First-principles data

Formula & Symmetry & Functional & Remark & Result \\
\hline
tetragonal Ni$_{9}$AlSn$_{2}$ & P4/mmm, #123 & r2SCAN & - & net magnetic moment 0.00 μB/formula unit \\
monoclinic CsRbZrTe$_{3}$ & P2$_{1}$/c, #14 & r2SCAN & - & total magnetic moment 0.00 μB per formula unit \\
hexagonal Ni$_{3}$Pd$_{3}$In$_{2}$Si & P$\bar{6}$2m, #189 & r2SCAN & - & total spin moment 0.00 μB per formula unit \\
cubic Sc$_{2}$AgZn & Fm$\bar{3}$m, #225 & r2SCAN & - & net magnetic moment 0.00 μB per formula unit \\
thortveitite-type lutetium pyrosilicate & - & r²SCAN+rVV10 & - & total spin moment 0.00 μB per formula unit \\
tetragonal LaCoGa$_{3}$ & I4mm, #107 & r2SCAN & - & total magnetization per formula unit 0.00 μB \\
rocksalt cesium fluoride & - & PBE & - & total magnetic moment per formula unit 0.00 μB \\
monoclinic CaY$_{2}$Te$_{4}$ & P2/m, #10 & r²SCAN+rVV10 & - & net moment 0.00 μB/formula unit \\
Ca8Ni15SiO24(O2)7(OH) & Pm & r²SCAN+U & the magnetic order is undecided & net moment per formula unit 0.62 μB \\
orthorhombic Cu$_{3}$InGa$_{7}$AlAs$_{6}$S$_{6}$ & Pmm2, #25 & r2SCAN & - & magnetic moment 0.00 μB/formula unit \\
orthorhombic UOF$_{2}$ & Cmcm, #63 & r²SCAN+rVV10 & the magnetic order is undecided & total spin moment per formula unit 2.0 μB \\
cubic Laves phase ZrFe$_{2}$ & - & r2SCAN & - & magnetic moment 3.56 μB/formula unit \\